| Compound | Space group | Functional | Result |
|---|---|---|---|
| KIn2F7 | #65 | r2SCAN | cell volume V (Z = 2) 299.8 Å³ |
| Pt2GeSi | #31 | PBE | conventional cell volume 128.9 Å³; number of formula units Z 2 |
| antifluorite Mg2Ge | Fm-3m | PBEsol | volume of the conventional unit cell 257.1 Å³; number of atoms in the cell 12 |
| LaYO3 | P-3m1 | PBE | conventional cell volume (10 atoms) 152.1 Å³ |
| YAu2Ga2 | #139 | PET-MAD-S 1.6 (machine-learned potential) | cell volume (10 atoms) 195.7 Å³ |
| Y3NiIr2Al3 | #189 | r2SCAN | cell volume (9 atoms) 167.3 Å³; volume per atom 18.59 Å³ |
| 1T-PtSe2 | P-3m1 | rev-vdW-DF2 | volume of the unit cell (Z = 1) 61.72 Å³; volume per atom 20.57 Å³ |
| rock salt zirconium(III) nitride | #225 | PBE | cell volume V 97.10 Å³; number of atoms in the cell 8 |
| Sc4SbTe3 | #69 | PBEsol | volume of the conventional unit cell 784.5 Å³; number of formula units Z 4; volume per atom 24.51 Å³ |
| Ti2Os3RuSi2 | #224 | MS-PBEl | volume of the conventional unit cell 215.3 Å³; number of atoms in the cell 16 |
| NbRh2Al3 | #123 | PBEsol | conventional cell volume 85.26 Å³; number of formula units Z 1 |
| Dy2V2O7 | Fd-3m | HSE06 | unit cell volume (88 atoms) 990.0 Å³; volume per atom 11.25 Å³ |
| K2CaP2O6 | C2/m | r2SCAN | unit cell volume 325.2 Å³; number of atoms in the cell 22 |
| Ba2CN2BrI | #8 | optB86b-vdW | cell volume (14 atoms) 391.7 Å³; volume per atom 27.98 Å³ |
| Rb3ReO5 | #19 | r²SCAN0 | conventional cell volume 792.4 Å³; number of atoms in the cell 36 |
| lanthanum copper oxyselenide | #129 | PBE | cell volume V 147.0 Å³; number of formula units Z 2 |